* ScRhCuSi2 [I-4m2]: r²SCAN optical absorption per unit volume of a small spherical particle in water between 400 and 700 nm 21 μm²/μm³, optical absorption per unit volume of a small spherical particle in water between 700 and 1350 nm 6.1 μm²/μm³
* C22H34Cu2I2O4S4 [C2/m]: r2SCAN+rVV10 bulk/shear modulus ratio 1.77, longitudinal sound velocity 3.41 km/s, transverse wave speed cT 1.94 km/s, average elastic wave velocity vm 2.15 km/s, Debye characteristic temperature 298 K, glass limit of κ_lat 0.87 W/(m K)
* Ba2NiP2 [C2/m]: r2SCAN+rVV10 average interband dielectric loss factor ε″ over the 800–2500 nm band 12
* NaCeMoO4 [Imma]: r2SCAN+U nearest-neighbour bond length d(Mo–O) 2.14 Å, nearest-neighbour bond length d(Ce–O) 2.24 Å, nearest-neighbour bond length d(Na–O) 2.25 Å
* GaN(10-10) covered by VPt2: r2SCAN with HSE06 band edges (remark: this method failed its lab check) Schottky barrier height for electrons 0.82 eV, Schottky barrier height for holes 2.34 eV
* RbFeF3 [Cmmm]: r2SCAN+U and HSE06 static dielectric constant 6.8
* Cu7V6O19 [P-1]: r2SCAN+U electron occupation of the 3d subshell per copper atom 9.6, mean energy of the filled copper 3d states measured from the valence band edge -1.52 eV, electron occupation of the 3d subshell per vanadium atom 2.9, mean energy of the filled vanadium 3d states measured from the valence band edge -4.41 eV, electron occupation of the 2p subshell per oxygen atom 4.9, mean energy of the filled oxygen 2p states measured from the valence band edge -4.26 eV
* Ca2Ni4ZnSb3 [P-4m2]: r²SCAN λ at the reflectance dip 400 nm, reflectivity at the bottom of the spectral dip 30 %
* Y2Rh2Sn [Immm]: r²SCAN Rh–Rh nearest-neighbor distance 2.65 Å, nearest-neighbour bond length d(Rh–Sn) 2.71 Å, nearest-neighbour bond length d(Y–Rh) 2.93 Å
* AgCu3Cr8Se16 [R3m]: r²SCAN atomic volume 20.4 Å^3/atom
* ZnIn4P4S [R3m], at 300 kelvin: r2SCAN+rVV10 median mean free path (MFP) of heat-conducting phonons 170 nm, median group velocity vg of the heat carriers 2.4 km/s, median lifetime of heat-carrying phonons 69 ps
* Cr4N [Cmmm]: SCAN atomic volume 10.2 Å^3/atom
* Zr2TiSe6 [C2/m]: r2SCAN+SOC (remark: The undoped crystal's own electrons and holes change the coefficient by 10 μV/K or more up to 10¹⁹ per cm³ at 300 K, up to 10²⁰ at 600 K and up to 10²⁰ at 900 K, and the second set's often at heavier doping and lower temperature too. Those values hang on the gap, and on giving electrons and holes the same relaxation time. r2SCAN usually makes a gap too narrow. HSE06 gives these bands a gap of 0.47 eV) intrinsic Seebeck coefficient at 300 K with DOS scattering 196 μV/K, intrinsic Seebeck coefficient at 600 K with DOS scattering 128 μV/K, intrinsic Seebeck coefficient at 900 K with DOS scattering 110 μV/K
* In3Ga2P2Sb3 [R3m], uniaxial [0001] strain of -0.5%: PBEsol lowest optical-branch frequency at the BZ center (negative for an imaginary mode) 26.60 cm⁻¹
* Hf4InAlC2 [P-3m1]: r²SCAN worst-axis ρ0λ 63.6 ×10⁻¹⁶ Ω m²
* K5LiO2S [P4/mmm]: r2SCAN+rVV10 nearest-neighbour bond length d(Li–O) 1.76 Å, nearest-neighbour bond length d(K–O) 2.61 Å, nearest-neighbour bond length d(K–S) 3.33 Å
* Na2H2ClF3 [Pm], under biaxial strain of +4.5% in the (001) plane: MACE-MPA-0 (machine-learned potential) strain energy per atom 6.522 meV atom⁻¹, direction-averaged in-plane stress σip (positive for tension) 1.380 GPa
* ordered WSe1.5Te0.5 [P-6m2]: HSE06+D3(BJ) E_f -0.49 eV per atom
* wurtzite gallium nitride [P63mc], Li–Mg defect pair (Li(Ga)–Mg(Ga)): HSE06 (remark: the host may rearrange around Li_Ga–Mg_Ga(0)) binding energy of the complex (energy cost of separating the pair) for neutral pair from neutral constituents 0.86 eV
* Mo2SiSe2S4 [C2/m]: optB86b-vdW crystal density 4.94 g/cm3, E_compound − E_competing phases 20 meV atom⁻¹
* CrNb2S6 [C2/m]: r2SCAN+rVV10 Drude plasma frequency 2.64 eV, RMS Fermi velocity 4.26 ×10⁵ m/s, ρ0 × λ 31.3 ×10⁻¹⁶ Ω m², minimum plasma energy ħω_p 1.01 eV, ωp,max 3.79 eV, best-axis ρλ 15.5 ×10⁻¹⁶ Ω m²
* AlVO4 [C2/m], interstitial V: DD-RSH-CAM (remark: further charges may be stable) (4+/3+) defect level above the top of the valence band 0.79 eV, (4+/3+) defect level below the bottom of the conduction band 4.27 eV, (3+/+) defect level above the top of the valence band 1.76 eV, (3+/+) defect level below the bottom of the conduction band 3.31 eV
* Ag2AuF [P4/mmm]: r²SCAN interband imaginary permittivity ε″ at 3 eV 6.1, interband imaginary permittivity ε″ at 5 eV 4.4
* C16H30N2NiO10 [P-1]: r2SCAN+rVV10 NV (300 K) 2.9e+20 per cm³, valence-band separation Ev1 − Ev2 within the VBM spin channel 0.08 eV, splitting between the highest spin-up and highest spin-down valence states 0.16 eV